Simulation summary

Crystal & Space group & Theory & Result \\
\hline
La2Ru3RhSi4 & P-4m2 & r²SCAN & electrical resistivity along the a axis at 300 K 35 uOhm cm; ρ$_{c}$(300 K) 14 uOhm cm \\
Pt$_{2}$MgCa$_{2}$ & Immm, #71 & r²SCAN & electrical resistivity along the a axis at 300 K 8.2 uOhm cm; electrical resistivity along the b axis at 300 K 8.4 uOhm cm; ρ$_{c}$(300 K) 13 uOhm cm \\
Pt$_{3}$CaP & P4/nmm, #129 & r²SCAN & electrical resistivity along the a axis at 300 K 87 uOhm cm; ρ$_{c}$(300 K) 55 uOhm cm \\
C11b CuHf$_{2}$ & - & PBEsol with spin–orbit coupling & electrical resistivity along the a axis at 300 K 25 uOhm cm; ρ$_{c}$(300 K) 42 uOhm cm \\